We ran r²SCAN on eta carbide (Fe2C) and found that its imaginary dielectric function ε_2 (interband only) at 3 eV is 17 and its imaginary dielectric function ε_2 (interband only) at 5 eV is 8.2.
When PtZr2 [I4/mcm, No. 140] is calculated with r²SCAN, the imaginary dielectric function ε_2 (interband only) at 3 eV is 15 and the imaginary dielectric function ε_2 (interband only) at 5 eV is 11.
We ran r²SCAN on Y2RhIrSi4 [Amm2] and found that its imaginary dielectric function ε_2 (interband only) at 0.5 eV is 46, its imaginary dielectric function ε_2 (interband only) at 0.75 eV is 34, its imaginary dielectric function ε_2 (interband only) at 1 eV is 25, its imaginary dielectric function ε_2 (interband only) at 1.25 eV is 18, its imaginary dielectric function ε_2 (interband only) at 1.5 eV is 15 and its imaginary dielectric function ε_2 (interband only) at 2 eV is 13.
When Al4InAg3Ba2 [P-4m2, No. 115] is calculated with r²SCAN, the imaginary dielectric function ε_2 (interband only) at 3 eV is 10 and the imaginary dielectric function ε_2 (interband only) at 5 eV is 5.2.
We ran r2SCAN+rVV10 on La2CaN [R-3m, No. 166] and found that its imaginary dielectric function ε_2 (interband only) at 0.5 eV is 46, its imaginary dielectric function ε_2 (interband only) at 0.75 eV is 34, its imaginary dielectric function ε_2 (interband only) at 1 eV is 31, its imaginary dielectric function ε_2 (interband only) at 1.25 eV is 21, its imaginary dielectric function ε_2 (interband only) at 1.5 eV is 15 and its imaginary dielectric function ε_2 (interband only) at 2 eV is 6.2.
When Zr3Ni2IrZn3 [P-62m] is calculated with r²SCAN, the imaginary dielectric function ε_2 (interband only) at 0.5 eV is 112, the imaginary dielectric function ε_2 (interband only) at 0.75 eV is 46, the imaginary dielectric function ε_2 (interband only) at 1 eV is 37, the imaginary dielectric function ε_2 (interband only) at 1.25 eV is 23, the imaginary dielectric function ε_2 (interband only) at 1.5 eV is 14 and the imaginary dielectric function ε_2 (interband only) at 2 eV is 19.
When AuPtNb [Cmcm, No. 63] is calculated with r²SCAN, the imaginary dielectric function ε_2 (interband only) at 0.5 eV is 54, the imaginary dielectric function ε_2 (interband only) at 0.75 eV is 32, the imaginary dielectric function ε_2 (interband only) at 1 eV is 30, the imaginary dielectric function ε_2 (interband only) at 1.25 eV is 27, the imaginary dielectric function ε_2 (interband only) at 1.5 eV is 25 and the imaginary dielectric function ε_2 (interband only) at 2 eV is 24.
We ran r²SCAN on Pt2PdCaB [P4/mmm, No. 123] and found that its imaginary dielectric function ε_2 (interband only) at 0.5 eV is 40, its imaginary dielectric function ε_2 (interband only) at 0.75 eV is 31, its imaginary dielectric function ε_2 (interband only) at 1 eV is 22, its imaginary dielectric function ε_2 (interband only) at 1.25 eV is 17, its imaginary dielectric function ε_2 (interband only) at 1.5 eV is 14 and its imaginary dielectric function ε_2 (interband only) at 2 eV is 22.
When Ti4Sb2P [Pbam] is calculated with r²SCAN, the imaginary dielectric function ε_2 (interband only) at 3 eV is 12 and the imaginary dielectric function ε_2 (interband only) at 5 eV is 10.
We ran r²SCAN on RhZnIn [P-62m] and found that its imaginary dielectric function ε_2 (interband only) at 3 eV is 9.5 and its imaginary dielectric function ε_2 (interband only) at 5 eV is 11.
We ran r²SCAN on Ag3Pd2Mg4 [P-3m1, No. 164] and found that its imaginary dielectric function ε_2 (interband only) at 0.5 eV is 52, its imaginary dielectric function ε_2 (interband only) at 0.75 eV is 19, its imaginary dielectric function ε_2 (interband only) at 1 eV is 8.3, its imaginary dielectric function ε_2 (interband only) at 1.25 eV is 4.6, its imaginary dielectric function ε_2 (interband only) at 1.5 eV is 3.1 and its imaginary dielectric function ε_2 (interband only) at 2 eV is 2.0.
When Y8Ge3PTe4 [R-3m, No. 166] is calculated with r2SCAN+rVV10, the imaginary dielectric function ε_2 (interband only) at 3 eV is 8.6 and the imaginary dielectric function ε_2 (interband only) at 5 eV is 10.